Calculated properties

1. K3CeSm3S8 in R-3m: r²SCAN+rVV10 electron density of states mass 31 m_e, effective density of conduction states at 300 K 4.3e+21 per cm³, distance to the next conduction band 0.16 eV, hole mass 1.5 m_e, hole density of states mass 3.0 m_e, effective density of valence states at 300 K 1.3e+20 per cm³
2. CoMnCr4S8 in F-43m: r2SCAN electron density of states mass 1.9 m_e, effective density of conduction states at 300 K 6.7e+19 per cm³, distance to the next conduction band of its spin 0.04 eV, distance to the conduction bottom of the other spin 0.44 eV, hole mass 1.9 m_e, hole density of states mass 8.0 m_e
3. Li2BeGeSe4 in I-4: r2SCAN electron density of states mass 0.77 m_e, effective density of conduction states at 300 K 1.7e+19 per cm³, distance to the next conduction band 1.24 eV, hole mass 0.72 m_e, hole density of states mass 0.69 m_e, effective density of valence states at 300 K 1.4e+19 per cm³
4. CdGaAsS in R3m: r2SCAN electron density of states mass 0.080 m_e, effective density of conduction states at 300 K 5.6e+17 per cm³, distance to the next conduction band 1.09 eV, hole mass 0.43 m_e, hole density of states mass 1.0 m_e, effective density of valence states at 300 K 2.6e+19 per cm³
5. KNa2NbBr8 in P-1: r²SCAN+rVV10 electron density of states mass 3.8 m_e, effective density of conduction states at 300 K 1.9e+20 per cm³, distance to the next conduction band 0.03 eV, hole mass 7.9 m_e, hole density of states mass 8.2 m_e, effective density of valence states at 300 K 5.9e+20 per cm³
6. TlAgBaCl6 in P312: r²SCAN+rVV10 electron density of states mass 0.93 m_e, effective density of conduction states at 300 K 2.2e+19 per cm³, distance to the next conduction band 3.21 eV, hole mass 6.5 m_e, hole density of states mass 7.9 m_e, effective density of valence states at 300 K 5.6e+20 per cm³
7. RbInTe2 in I4/mcm: r²SCAN+rVV10 electron density of states mass 0.31 m_e, effective density of conduction states at 300 K 4.4e+18 per cm³, distance to the next conduction band 1.80 eV, hole mass 0.84 m_e, hole density of states mass 2.5 m_e, effective density of valence states at 300 K 9.7e+19 per cm³
8. NaCaLaF6 in P3: r2SCAN electron density of states mass 30 m_e, effective density of conduction states at 300 K 4.2e+21 per cm³, distance to the next conduction band 0.13 eV, hole mass 8.3 m_e, hole density of states mass 28 m_e, effective density of valence states at 300 K 3.8e+21 per cm³